Calculated properties

SmMnSi₂ in Cmcm | DFT (r2SCAN) | N_5d(E_F) of Sm in states/(eV·Sm atom) 0.28 | N_3d(E_F) of Mn in states/(eV·Mn atom) 0.46 | N_3p(E_F) of Si in states/(eV·Si atom) 0.11
ScTi₃Ru₄ in Pmmm | DFT (r2SCAN) | N_3d(E_F) of Sc in states/(eV·Sc atom) 0.14 | N_3d(E_F) of Ti in states/(eV·Ti atom) 0.23 | N_4d(E_F) of Ru in states/(eV·Ru atom) 0.13
ScMg₂HfPd₄ in R-3m | DFT (r2SCAN) | N_3d(E_F) of Sc in states/(eV·Sc atom) 0.87 | N_5d(E_F) of Hf in states/(eV·Hf atom) 1.22 | N_4d(E_F) of Pd in states/(eV·Pd atom) 0.21
Ag₂Ni₂AsO₆ in C2/m | r2SCAN+U | N_4d(E_F) of Ag in states/(eV·Ag atom) 0.15 | N_3d(E_F) of Ni in states/(eV·Ni atom) 0.32 | N_4s(E_F) of As in states/(eV·As atom) 0.001 | N_4p(E_F) of As in states/(eV·As atom) 0.004 | N_2p(E_F) of O in states/(eV·O atom) 0.36
rock-salt HfC in Fm-3m | DFT (r2SCAN) | N_5d(E_F) of Hf in states/(eV·Hf atom) 0.075 | N_2p(E_F) of C in states/(eV·C atom) 0.15
GdScSi in I4/mmm | DFT (r2SCAN) | N_5d(E_F) of Gd in states/(eV·Gd atom) 0.43 | N_4f(E_F) of Gd in states/(eV·Gd atom) 0.005 | N_3d(E_F) of Sc in states/(eV·Sc atom) 0.71 | N_3p(E_F) of Si in states/(eV·Si atom) 0.094
W₂AlSi₃ in P4mm | DFT (r2SCAN) | N_5d(E_F) of W in states/(eV·W atom) 0.79 | N_3p(E_F) of Al in states/(eV·Al atom) 0.081 | N_3p(E_F) of Si in states/(eV·Si atom) 0.060
TiV₆Ga in Amm2 | DFT (r2SCAN) | N_3d(E_F) of Ti in states/(eV·Ti atom) 0.77 | N_3d(E_F) of V in states/(eV·V atom) 0.84 | N_4s(E_F) of Ga in states/(eV·Ga atom) 0.018 | N_4p(E_F) of Ga in states/(eV·Ga atom) 0.21
CoGa₅ in I4/mcm | DFT (r2SCAN) | N_3d(E_F) of Co in states/(eV·Co atom) 0.36 | N_4s(E_F) of Ga in states/(eV·Ga atom) 0.060 | N_4p(E_F) of Ga in states/(eV·Ga atom) 0.19
FeBe₁₂ in I4/mmm | DFT (r2SCAN) | N_3d(E_F) of Fe in states/(eV·Fe atom) 0.98
SrPd₄CuSb₂ in R-3m | DFT (r2SCAN) | N_4d(E_F) of Sr in states/(eV·Sr atom) 0.40 | N_4d(E_F) of Pd in states/(eV·Pd atom) 0.40 | N_3d(E_F) of Cu in states/(eV·Cu atom) 0.19 | N_5s(E_F) of Sb in states/(eV·Sb atom) 0.056 | N_5p(E_F) of Sb in states/(eV·Sb atom) 0.76
SmRh₂Sn₄ in Pnma | DFT (r2SCAN) | N_5d(E_F) of Sm in states/(eV·Sm atom) 0.39 | N_4d(E_F) of Rh in states/(eV·Rh atom) 0.29 | N_5s(E_F) of Sn in states/(eV·Sn atom) 0.052 | N_5p(E_F) of Sn in states/(eV·Sn atom) 0.18
Ag3Ti3S8 in R-3m | DFT (r2SCAN) | N_4d(E_F) of Ag in states/(eV·Ag atom) 0.28 | N_3d(E_F) of Ti in states/(eV·Ti atom) 0.25 | N_3p(E_F) of S in states/(eV·S atom) 0.37
NbIrIn in P-62m | DFT (r2SCAN) | N_4d(E_F) of Nb in states/(eV·Nb atom) 0.64 | N_5d(E_F) of Ir in states/(eV·Ir atom) 0.31 | N_5s(E_F) of In in states/(eV·In atom) 0.009 | N_5p(E_F) of In in states/(eV·In atom) 0.18
Ag₂Au₇Ge₂ in Immm | DFT (r2SCAN) | N_4d(E_F) of Ag in states/(eV·Ag atom) 0.045 | N_5d(E_F) of Au in states/(eV·Au atom) 0.087 | N_4s(E_F) of Ge in states/(eV·Ge atom) 0.085 | N_4p(E_F) of Ge in states/(eV·Ge atom) 0.43
La₂EuRhPt₂Pb₃ in Amm2 | DFT (r2SCAN) | N_5d(E_F) of La in states/(eV·La atom) 0.56 | N_4f(E_F) of La in states/(eV·La atom) 0.073 | N_5d(E_F) of Eu in states/(eV·Eu atom) 0.41 | N_4f(E_F) of Eu in states/(eV·Eu atom) 1.56 | N_4d(E_F) of Rh in states/(eV·Rh atom) 0.43 | N_5d(E_F) of Pt in states/(eV·Pt atom) 0.16
Mg₂NbIr₃ in Cmmm | DFT (r2SCAN) | N_4d(E_F) of Nb in states/(eV·Nb atom) 0.17 | N_5d(E_F) of Ir in states/(eV·Ir atom) 0.28
TaPt₉Cu₂ in P4/mmm | DFT (r2SCAN) | N_5d(E_F) of Ta in states/(eV·Ta atom) 0.77 | N_5d(E_F) of Pt in states/(eV·Pt atom) 0.99 | N_3d(E_F) of Cu in states/(eV·Cu atom) 0.52
SnBi in Fmmm | r2SCAN+rVV10 | N_5s(E_F) of Sn in states/(eV·Sn atom) 0.086 | N_5p(E_F) of Sn in states/(eV·Sn atom) 0.35 | N_6s(E_F) of Bi in states/(eV·Bi atom) 0.042 | N_6p(E_F) of Bi in states/(eV·Bi atom) 0.42
RhAuAl₂ in Cm | DFT (r2SCAN) | N_4d(E_F) of Rh in states/(eV·Rh atom) 0.58 | N_5d(E_F) of Au in states/(eV·Au atom) 0.054 | N_3p(E_F) of Al in states/(eV·Al atom) 0.18
Sc6SnBi2Te3 in C2/m | r2SCAN+rVV10 | N_3d(E_F) of Sc in states/(eV·Sc atom) 0.65 | N_5s(E_F) of Sn in states/(eV·Sn atom) 0.003 | N_5p(E_F) of Sn in states/(eV·Sn atom) 0.083 | N_6s(E_F) of Bi in states/(eV·Bi atom) 0.003 | N_6p(E_F) of Bi in states/(eV·Bi atom) 0.076 | N_5s(E_F) of Te in states/(eV·Te atom) 0.003
Zr₄GaC₂S in P-6m2 | DFT (r2SCAN) | N_4d(E_F) of Zr in states/(eV·Zr atom) 0.39 | N_4s(E_F) of Ga in states/(eV·Ga atom) 0.021 | N_4p(E_F) of Ga in states/(eV·Ga atom) 0.15 | N_2p(E_F) of C in states/(eV·C atom) 0.031 | N_3p(E_F) of S in states/(eV·S atom) 0.026
Ca₃Mg in P6₃/mmc | DFT (r2SCAN) | N_3d(E_F) of Ca in states/(eV·Ca atom) 0.98
Ta₅GeSi₂ in I4/mcm | DFT (r2SCAN) | N_5d(E_F) of Ta in states/(eV·Ta atom) 0.49 | N_4s(E_F) of Ge in states/(eV·Ge atom) 0.007 | N_4p(E_F) of Ge in states/(eV·Ge atom) 0.065 | N_3p(E_F) of Si in states/(eV·Si atom) 0.077
Zr₃IrN in Cmcm | DFT (r2SCAN) | N_4d(E_F) of Zr in states/(eV·Zr atom) 0.52 | N_5d(E_F) of Ir in states/(eV·Ir atom) 0.55 | N_2p(E_F) of N in states/(eV·N atom) 0.053
Gd₂Ag in I4/mmm | DFT (r2SCAN) | N_5d(E_F) of Gd in states/(eV·Gd atom) 0.67 | N_4f(E_F) of Gd in states/(eV·Gd atom) 0.046 | N_4d(E_F) of Ag in states/(eV·Ag atom) 0.051
Pt₂AuGa₂ in P4/mbm | DFT (r2SCAN) | N_5d(E_F) of Pt in states/(eV·Pt atom) 0.17 | N_5d(E_F) of Au in states/(eV·Au atom) 0.070 | N_4s(E_F) of Ga in states/(eV·Ga atom) 0.030 | N_4p(E_F) of Ga in states/(eV·Ga atom) 0.18
CaLaNi₂P₂ in P-3m1 | DFT (r2SCAN) | N_3d(E_F) of Ca in states/(eV·Ca atom) 0.14 | N_5d(E_F) of La in states/(eV·La atom) 0.35 | N_4f(E_F) of La in states/(eV·La atom) 0.044 | N_3d(E_F) of Ni in states/(eV·Ni atom) 0.41 | N_3p(E_F) of P in states/(eV·P atom) 0.23
Ti₂Pd₆Cu in Fmmm | DFT (r2SCAN) | N_3d(E_F) of Ti in states/(eV·Ti atom) 1.14 | N_4d(E_F) of Pd in states/(eV·Pd atom) 0.21 | N_3d(E_F) of Cu in states/(eV·Cu atom) 0.11
MgNb₄Ir₅ in P4/mmm | DFT (r2SCAN) | N_4d(E_F) of Nb in states/(eV·Nb atom) 1.05 | N_5d(E_F) of Ir in states/(eV·Ir atom) 0.45
LaCoGeSi in P2₁/m | DFT (r2SCAN) | N_5d(E_F) of La in states/(eV·La atom) 0.43 | N_4f(E_F) of La in states/(eV·La atom) 0.081 | N_3d(E_F) of Co in states/(eV·Co atom) 0.68 | N_4s(E_F) of Ge in states/(eV·Ge atom) 0.037 | N_4p(E_F) of Ge in states/(eV·Ge atom) 0.21 | N_3p(E_F) of Si in states/(eV·Si atom) 0.23
TiCo₂Au in P4/mmm | DFT (r2SCAN) | N_3d(E_F) of Ti in states/(eV·Ti atom) 0.16 | N_3d(E_F) of Co in states/(eV·Co atom) 0.47 | N_5d(E_F) of Au in states/(eV·Au atom) 0.061